| formula | symmetry | case | theory | remark | result | lab value |
|---|---|---|---|---|---|---|
| FeCN2 | P6_3/mmc, hexagonal | - | PBEsol+SOC | not the ground state | computed VBM–CBM gap 0.0 eV | - |
| Ni6RhPd | P4/mmm, tetragonal | - | r2SCAN meta-GGA | - | unscreened plasma energy of the conduction electrons 6.26 eV; smallest principal value of unscreened ħω_p 6.03 eV; plasmonic FOM (−Re ε/Im ε) at 633 nm 0.63; solar absorptivity of the opaque material 26 %; VLT (10 nm film) 17 %; width of the photon-energy range with hyperbolic dispersion 0.00 eV | - |
| Ti6GaSb | Pm-3, cubic | - | r2SCAN meta-GGA | - | n(Sb 5s) per atom summed over filled states 1.5; band center ε_5s − E_F of occupied Sb states -10.76 eV; n(Sb 5p) per atom summed over filled states 3.8; band center ε_5p − E_F of occupied Sb states -4.16 eV | - |
| LaPdScS3 | P2_1/m, monoclinic | - | r2SCAN meta-GGA | - | imaginary part of the dielectric constant due to interband transitions at 3 eV 8.6; imaginary part of the dielectric constant due to interband transitions at 5 eV 7.9 | - |
| Ba3Ti2O7 | Fmm2, orthorhombic | - | r2SCAN meta-GGA | - | high-frequency edge of the phonon DOS 754 cm^-1; ω_LO,max at Γ 657 cm^-1; phonon band centre 296 cm^-1; first-moment Debye temperature 568 K; largest frequency gap in the phonon band structure 11 cm^-1; ZPE 55.1 meV per atom | - |
| BaLuCuSe2S | Cmcm, orthorhombic | - | r2SCAN meta-GGA | - | conduction-band density-of-states effective mass 0.54 m_0; N_C (300 K) 1e+19 cm^-3; energy difference between the first and second conduction bands 0.60 eV; m_h* 0.78 m_0; density-of-states mass m_d* for holes 0.85 m_0; effective density of states for holes at T = 300 K 2e+19 cm^-3 | - |
| Cr(PO4)F | C2/c, monoclinic | T/K = 600 | r2SCAN+U | - | phonon frequency below which 50% of the heat is carried for a grain size of 100 nm 108 cm^-1; phonon frequency below which 90% of the heat is carried for a grain size of 100 nm 369 cm^-1 | - |
| film of PbTe(100) on ScN(100) | - | - | r2SCAN+rVV10 | - | interfacial work of separation 0.561 J/m²; shortest film–substrate distance 3.27 Å; interface dipole 0.229 eV | - |
| Mo3Te2Se4 | P3m1, trigonal | - | HSE06 hybrid DFT | - | high-frequency dielectric constant 13.0; RI 3.61; birefringence magnitude 1.609; electronic zero-frequency reflectivity R(0) 0.321; electronic contribution to the polarizability 39.4 Å³ per formula unit | - |
| Hg2BeTe3 | Cmc21 | (100) surface, ending in Hg over Te, from the bulk band edges | r2SCAN+rVV10 | - | conduction band minimum below the vacuum level 4.3 eV | - |
| In3Ga2BAs6 | P3m1, trigonal | - | SG4 | - | computed VBM–CBM gap 0.0 eV | - |
| film of BaO(100) on Ba3As14(010) | - | - | r2SCAN+rVV10 | - | interfacial work of separation 0.336 J/m²; shortest film–substrate distance 1.86 Å; interface dipole -1.55 eV | - |
| wurtzite CdS | P63mc | temperature: 300 | r2SCAN+rVV10 | - | lattice thermal conductivity along the most conductive direction at 300 K (BTE, r2SCAN) 10.77 W m-1 K-1; mean κ_lat at 300 K with no phonon–isotope scattering (r2SCAN phonon BTE) 10.78 W m-1 K-1; 4ph scattering rate Γ_4ph normalised by the total rate for heat-carrying modes at 300 K (BTE with r2SCAN force constants) 39.3 %; r2SCAN BTE mean free path Λ_50 at 50% thermal conductivity accumulation at 300 K 87.0 nm; κ_L along a at 300 K (BTE, r2SCAN) 10.12 W m-1 K-1; b-axis lattice thermal conductivity at 300 K from the Boltzmann transport equation with r2SCAN 10.12 W m-1 K-1 | thermal conductivity = 14 W/(m K) (greenockite, in the basal plane) |
| RbBBr4 | Cmcm, orthorhombic | - | r2SCAN+rVV10 | - | CBM effective mass 0.77 m_0 | - |
| Li3LuBi2 | P-3m1 | - | SevenNet-0 (machine-learned potential) | - | lowest zone-center optical phonon frequency (negative if imaginary) 62.11 cm^-1 | - |
| Mo5N4 | P3m1, trigonal | - | r2SCAN meta-GGA | - | volume 11 A^3/atom | - |
| TiW3P4 | Pm, monoclinic | - | r2SCAN meta-GGA | - | E_form -0.6 eV atom⁻¹ | - |
| NaCuInGaTe4 | I-4, tetragonal | in the AgCuInGaTe4 lattice | r2SCAN meta-GGA | - | computed direct band gap 1.016 eV | - |
| Y3VO6 | Cmc21 | at 300 K | r2SCAN+U | - | a-axis phonon thermal conductivity κ_ph 4.5 W m-1 K-1; κ_L,b 4.2 W m-1 K-1; κ_L along c 5.2 W m-1 K-1 | - |
| K2NiF4-type Ca2SiO4 | - | biaxially strained by +2% in the (100) plane | PET-OMat-S (machine-learned potential) | - | lowest zone-center optical phonon frequency (negative if imaginary) 184.0 cm^-1 | - |
| Bi2NiTeO8 | Cmmm, orthorhombic | - | r2SCAN+U | - | n(Te 5s) per atom summed over filled states 0.7; band center ε_5s − E_F of occupied Te states -10.86 eV; n(Te 5p) per atom summed over filled states 1.3; band center ε_5p − E_F of occupied Te states -6.60 eV; n(O 2p) per atom summed over filled states 5.0; band center ε_2p − E_F of occupied O states -3.73 eV | - |
| Hf6CN | P-31c | - | r2SCAN meta-GGA | - | V_zz at the N nucleus -0.14 ×10²¹ V/m²; (V_xx − V_yy)/V_zz at the N site 0.00; absolute value of eQV_zz/h at the nitrogen nucleus 0.067 MHz; N NQR frequency ν_NQR (highest line) 0.050 MHz | - |
| Gd3MnGaS7 | P6_3, hexagonal | T/K = 600 | r2SCAN meta-GGA | - | median mean free path of heat carriers 20 nm; median group velocity v_g of the heat carriers 2.2 km/s; median lifetime of heat-carrying phonons 7.8 ps | - |
| CaYPt2Ga4 | Amm2, orthorhombic | - | r2SCAN meta-GGA | - | small-sphere absorption in water over the 400–700 nm range 18 μm²/μm³; small-sphere absorption in water over the 700–1350 nm range 6.5 μm²/μm³ | - |
| Rh2Ir2Pt | P-3m1, trigonal | - | r2SCAN meta-GGA | - | computed VBM–CBM gap 0.0 eV | - |
| film of HoRh(110) on TiTe2(0001) | - | - | r2SCAN+rVV10 | - | interfacial work of separation 1.71 J/m²; shortest film–substrate distance 2.61 Å; Φ(HoRh) − Φ(TiTe2) -1.23 eV | - |
| LaRuSi3 | I4mm, tetragonal | - | r2SCAN meta-GGA | - | unscreened plasma energy ħω_pl 4.3 eV; v_F,rms 0.57 ×10⁶ m/s; N_↑(E_F) + N_↓(E_F) 0.39 per eV per atom; electron–phonon mass-enhancement parameter λ 0.47; transport electron-phonon coupling constant 0.47; median phonon energy weighted by α_tr²F(ω)/ω 20 meV | - |
| Sr2Ir2GaSn3 | Cm, monoclinic | - | r2SCAN meta-GGA | - | bulk modulus B_0 68 GPa | - |
| film of crystalline ScZrC2 on a-Al2O3 | - | - | r2SCAN meta-GGA | a learned potential made the glass; this method failed its lab check | Φ_m,eff 3.437 eV | - |
| Pt3Pd | Pm-3m | - | r2SCAN meta-GGA | without LO-TO splitting | top zone-centre optical mode 204 cm^-1 | - |
| Heusler Co2VAl | - | (331)-oriented surface | r2SCAN meta-GGA | - | surface energy γ 3.0 J/m² | - |
| MnPd2Al4 | R-3m, rhombohedral | spin-polarized, FM | HISS | - | magnetic moment per atom 0.6 μB/atom | - |